First-principles data

Within HSE, Fr<sub>2</sub>RbAsF<sub>6</sub> (Fm-3m) is found to have a theoretical band-gap energy of 5.7 eV.
Within HSE, SrAgAsO<sub>4</sub> (Cmcm) is found to have a theoretical band-gap energy of 3.2 eV.
Within PBEsol+SOC, Ba2CuO6Te (#139) is found to have a theoretical band-gap energy of 0.0 eV.
rock-salt ZnO (Fm-3m) (uniaxially strained by -1.5% along [001]) was studied in DD-RSH-CAM, where its theoretical band-gap energy equals 3.7 eV. Measurements on unstrained ZnO (phase not stated) find a band gap of 3.37 eV (bulk literature value).
Ti<sub>4</sub>AlSiC<sub>2</sub> (P-6m2) was studied in rSCAN, where its theoretical band-gap energy equals 0.0 eV.
intermetallic MnGa<sub>2</sub>Al<sub>6</sub> (P-62m) (ordering with P-62m symmetry, 0% of pairs unlike) was studied in LDA, where its theoretical band-gap energy equals 0.0 eV.
Within r2SCAN+rVV10, Rb<sub>2</sub>U<sub>3</sub>SnS<sub>8</sub> (rubidium uranium tin sulfide) (R3m) is found to have a theoretical band-gap energy of 0.4 eV.
Within r²SCAN, intermetallic SrCu<sub>4</sub>Zn<sub>4</sub> (I4/m) is found to have a theoretical band-gap energy of 0.0 eV.
Sr<sub>3</sub>Sn<sub>4</sub>Sb (strontium tin antimonide) (I4/mcm) was studied in HSE, where its theoretical band-gap energy equals 0.0 eV.
I6LaRbTl2 (#146) was studied in revM06 (remark: doubtful: it relaxed to a cell whose proportions differ from the given one's by over 8%), where its theoretical band-gap energy equals 5.6 eV.
Within r²SCAN, Cu<sub>3</sub>Zn<sub>2</sub>S<sub>5</sub> (copper zinc sulfide) (R3m) is found to have a theoretical band-gap energy of 0.0 eV.
Within B3LYP, MgCdHg<sub>2</sub>Te<sub>4</sub> (magnesium cadmium mercury telluride) (I-42m) is found to have a theoretical band-gap energy of 1.1 eV.